Computed values

monoclinic Na3TcCl7 in Cm | r2SCAN+rVV10 | electrons per atom (filled shells, Tc 4d): 5.1 | band centre from the valence band top (filled shells, Tc 4d): -2.81 eV | electrons per atom (filled shells, Cl 3p): 5.5 | band centre from the valence band top (filled shells, Cl 3p): -1.82 eV
Ce2UN3 in Immm | r2SCAN | net moment: 0.0 μB per atom
cubic Ra2ScIrO6 in Fm-3m | r2SCAN | reflectance (450 nm): 12 % | reflectance (550 nm): 22 % | reflectance (633 nm): 21 % | reflectance (650 nm): 21 %
Na2HfSi2O7 in P-1, Nb on Hf's site | r2SCAN with HSE06 band edges | zero phonon line (hole capture at charge 0): 3.97 eV | relaxation energy (hole capture at charge 0): 1.17 eV | mean phonon energy (hole capture at charge 0): 96 meV | lower bound on the Huang Rhys factor (hole capture at charge 0): 12.2 | emission peak if radiative (hole capture at charge 0): 2.80 eV
Cu2Pt(NH3)2(CN)6 in P-3m1 | HSE06 | calculated band gap: 3.8 eV
MgYRh2Sn2 in P-3m1 | r2SCAN | energy of formation: -0.7 eV per atom
orthorhombic V2O3F in Cmcm | Boltzmann equation in the hybrid HSE06 (remark: without scattering by spins) | ratio of the best direction's lattice thermal conductivity to the worst's at 300 K by the Boltzmann equation in HSE06: 1.99 | lattice thermal conductivity in its worst direction at 300 K by the Boltzmann equation in HSE06: 12.31 W/(m K) | mean lattice thermal conductivity in HSE06 at 300 K: 19.5 W/(m K)
4H-silicon carbide in P6_3mc, P–vacancy complex (P_Si–V_C) | HSE06 | transition level above valence band (+3/+2): 0.59 eV | transition level below conduction band (+3/+2): 2.55 eV | transition level above valence band (+2/+1): 0.90 eV | transition level below conduction band (+2/+1): 2.24 eV | transition level above valence band (+1/0): 2.10 eV | transition level below conduction band (+1/0): 1.04 eV
monoclinic CdTa(BF4)F6 in P2_1/c | r2SCAN | energy of formation: -3.2 eV per atom
RhZnAl4 in I41/amd | HSE06 (remark: doubtful: it includes the strain energy of another functional's geometry) | energy of formation: -0.4 eV per atom
trigonal RbScCdF6 in P312 | LDA | volume: 17 Å³ per atom
hexagonal Y3PtAl5 in P-62m | r2SCAN | mean Bader basin volume (Y): 16.4 Å³ | mean Bader basin volume (Pt): 35.7 Å³ | mean Bader basin volume (Al): 20.0 Å³
tetragonal Na2MnGe2Se6 in I4/mcm | HSE06+D3 (remark: D3 may have made this false) | spin moment of Mn: 4.38 μB
orthorhombic MnFe6Ge6 in Immm | r2SCAN | site moments (Mn): 3.97 μB
tetragonal CrPt5P in P4/mmm, collinear AFM, moments changing sign from one (100) plane to the next | PBEsol | density of states within about 0.4 eV of the Fermi level: 0.842 states/eV per atom | largest spin moment on one atom: 2.734 μB | energy relative to the ferromagnetic start: 126.8 meV per Cr atom
trigonal BiGaTeO6 in P-31c | r2SCAN | bulk modulus: 151 GPa
tetragonal TaNiIrPt in I-4m2 | r2SCAN | electrons per atom (filled shells, Ta 5d): 3.9 | band centre from the Fermi level (filled shells, Ta 5d): -3.47 eV | electrons per atom (filled shells, Ni 3d): 8.8 | band centre from the Fermi level (filled shells, Ni 3d): -1.64 eV | electrons per atom (filled shells, Ir 5d): 8.0 | band centre from the Fermi level (filled shells, Ir 5d): -3.22 eV
monoclinic Ta2Nb4C5N in C2/m | r2SCAN | logarithmic mean energy of the phonons that couple in r2SCAN: 22.9 meV | London penetration depth without defects: 46 nm | coherence length without defects in r2SCAN: 41 nm | spread of the superconducting gap over the Fermi surface in r2SCAN: 30 % | product of λ and the phonons' mean square energy in r2SCAN: 1146 meV²
monoclinic Ta2Te3 in P2_1/m | r2SCAN+rVV10 | shear modulus: 25.7 GPa | Young's modulus: 63.0 GPa | Poisson ratio: 0.23 | density: 9.42 g/cm³ | hydrostatic bulk modulus: 28.2 GPa | universal anisotropy index: 4.6
tetragonal CaPd2Ge2 in I4/mmm | r2SCAN | states at the Fermi level: 0.50 per eV per atom
kyanite (Al2SiO5) in P-1 | WC (remark: doubtful: it includes the strain energy of another functional's geometry) | energy of formation: -3.0 eV per atom [measured: formation enthalpy -2589.5 kJ/mol (kyanite, 298 K)]
kagome CsTi3Bi5 | r2SCAN | energy of formation: -0.4 eV per atom
orthorhombic Na4SnTe4 in P2_12_12_1 | r2SCAN+rVV10 | mean electron mass: 1.00 electron masses
monoclinic Ti2ZrMoSe8 in C2/m | HSEsol | calculated band gap: 0.0 eV
orthorhombic ordered Ta0.5Nb0.5Ru2Rh in Pmm2, neutral Nb vacancy, 32 atoms per supercell, pure elements as reference | r2SCAN | defect formation energy: 4.6 eV
ZnGaON in Pca21, Ga vacancy | r2SCAN with HSE06 band edges (remark: further charges may be stable) | transition level above valence band (+3/+1): 1.03 eV | transition level below conduction band (+3/+1): 1.64 eV | transition level above valence band (+1/-1): 1.61 eV | transition level below conduction band (+1/-1): 1.07 eV | transition level above valence band (-1/-2): 2.37 eV | transition level below conduction band (-1/-2): 0.31 eV
orthorhombic Rb4AuI3 in Cmmm | r2SCAN+D4 | lowest optical phonon at the zone centre (negative if imaginary): 22.27 cm⁻¹ | mean electronic relative permittivity: 2.863 | long-wavelength refractive index (mean over directions): 1.692
tetragonal Sr2PbCl6 in P4_2/mnm | r2SCAN+rVV10 | field gradient Vzz (Sr): 2.60 ×10²¹ V/m² | field gradient's asymmetry (Sr): 0.66 | quadrupole coupling size (Sr): 19.1 MHz | highest NQR line (Sr): 3.08 MHz | field gradient Vzz (Pb): 5.76 ×10²¹ V/m² | field gradient's asymmetry (Pb): 0.64
orthorhombic Sc3Ru2Pt in Cmmm | HSE06 | calculated band gap: 0.0 eV
ThO2 in Fm-3m, (111) surface, ending in O over Th | r2SCAN | outer atoms move out from slab middle (O): -0.08 Å
rhombohedral Ti2SbSe2 in R-3m | r2SCAN+rVV10 | electrons per atom (filled shells, Se 4p): 4.5 | band centre from the Fermi level (filled shells, Se 4p): -3.42 eV
(111)-oriented monoclinic Ba2CaSnS4 surface in P2/m, Ba2CaSnS4 termination above Ba2CaSnS4 | r2SCAN+rVV10 | outer atoms move out from slab middle (S): -0.06 Å | outer atoms move out from slab middle (Ca): -0.21 Å | outer atoms move out from slab middle (Sn): -0.15 Å